First-principles data

CdZn₂(CN₂)₃ (F222) | r²SCAN | unit cell volume (Z = 4): 679.2 Å³
Au3Sn2 (P-3m1) | r²SCAN | unit cell volume: 112.2 Å³ | number of formula units Z: 1
inverse spinel NiFe₂O₄ (Imma) | PBEsol, at 300 K with vibrations, on the crystal relaxed again in that | unit cell volume: 278.6 Å³ | number of atoms in the cell: 28
Na₃CaNi₄O₈ (C2/m) | r²SCAN | unit cell volume (Z = 2): 322.2 Å³
orthorhombic ZnAs | HSE06 | unit cell volume (16 atoms): 312.8 Å³
Rb₂PbSeS₂ (P1̄) | r²SCAN+rVV10 | unit cell volume: 409.4 Å³ | number of formula units Z: 2
Cr2NiPtN (P4/mmm) | PET-OMat-S (machine-learned potential) | unit cell volume: 57.93 Å³ | number of formula units Z: 1
fluorite-type SiO₂ | rigid-ion Morse (force field) | unit cell volume (Z = 4): 98.21 Å³ | volume per atom: 8.184 Å³
WZrO₄ (Imm2) | PBEsol | unit cell volume: 238.1 Å³ | number of atoms in the cell: 12 | volume per atom: 19.84 Å³
Na₃VSe₄ (P2₁/c) | r²SCAN+rVV10 | unit cell volume: 808.3 Å³ | number of formula units Z: 4
HfZr₃AlN₃ (P6̄m2) | r²SCAN | unit cell volume: 224.9 Å³ | number of formula units Z: 2
In3GaAl3As7 (R3m) | PBEsol | unit cell volume (hexagonal axes): 1054 Å³ | number of atoms in the cell: 42 | volume per atom: 25.09 Å³
Cu₂HgGeSTe₂Se (Cm) | HSE06 | unit cell volume: 404.3 Å³ | number of formula units Z: 2
Cs₂Te (P6₃/mmc) | PBE | unit cell volume: 303.0 Å³ | number of formula units Z: 2
TaSi₃CGe₃ (Pmm2) | SCAN | unit cell volume (Z = 1): 150.8 Å³
Pt₂NiAl₃ (Ibam) | r²SCAN | unit cell volume (Z = 4): 394.2 Å³ | volume per atom: 16.42 Å³
Hf₂MoB₂ (P4/mbm) | PBEsol | unit cell volume (10 atoms): 130.4 Å³
Ba3Mo2O7 (I4/mmm) | PBEsol | unit cell volume (24 atoms): 343.8 Å³
MgZnGe₂As₄ (I4̄) | HSE06 | unit cell volume: 379.0 Å³ | number of formula units Z: 2
Cs₂MnGeCl₆ (Fm3̄m) | r²SCAN | unit cell volume (40 atoms): 1124 Å³
Mg₃Sn (Pm3̄m) | r²SCAN | unit cell volume (Z = 1): 88.40 Å³
VWRhPt (Pmmm) | MACE-MPA-0 (machine-learned potential) | unit cell volume (Z = 1): 58.76 Å³
WSi2C3 (P3m1) | SevenNet-0 (machine-learned potential) | unit cell volume: 133.9 Å³ | number of atoms in the cell: 12 | volume per atom: 11.16 Å³
Ag2HgI4 (I-42m) | r²SCAN | unit cell volume (14 atoms): 539.0 Å³
InAuO (Cmme) | PBE | unit cell volume (12 atoms): 261.2 Å³ | volume per atom: 21.77 Å³
NiGa2S4 (I-4) | r²SCAN | unit cell volume (14 atoms): 285.6 Å³
Sr₂MgAlN₃ (P6₃mc) | r²SCAN | unit cell volume: 219.8 Å³ | number of atoms in the cell: 14 | volume per atom: 15.70 Å³
B2 ZrRu (Pm-3m) | SCAN | unit cell volume: 34.38 Å³ | number of atoms in the cell: 2
ScPd₂AgGa₂ (P3̄m1) | r²SCAN | unit cell volume: 98.14 Å³ | number of atoms in the cell: 6
MgCdZn₂O₄ (P4̄2m) | SevenNet-0 (machine-learned potential) | unit cell volume: 107.8 Å³ | number of formula units Z: 1
CaGa₂GeTe (P6₃mc) | PET-MAD-S 1.6 (machine-learned potential) | unit cell volume (10 atoms): 262.0 Å³ | volume per atom: 26.20 Å³
KNaO (C2/m) | r²SCAN | unit cell volume: 634.7 Å³ | number of atoms in the cell: 36